{"compound": "CsThIr4Ge4", "space_group": "P4/mmm", "method": "r²SCAN", "volume of the unit cell [Å³]": 217.2, "number of formula units Z": 1, "volume per atom [Å³]": 21.72}
{"compound": "GaAlB3N5", "space_group": "R3m", "method": "BLYP+D3", "volume of the unit cell (hexagonal axes, 30 atoms) [Å³]": 244.4, "volume per atom [Å³]": 8.146}
{"compound": "YMo2Co10", "space_group": "Immm", "method": "GGA-PBE", "volume of the unit cell [Å³]": 331.2, "number of atoms in the cell": 26}
{"compound": "CsAlBr4", "space_group": "Pnma", "method": "GGA-PBE", "volume of the unit cell [Å³]": 1002, "number of formula units Z": 4, "volume per atom [Å³]": 41.75}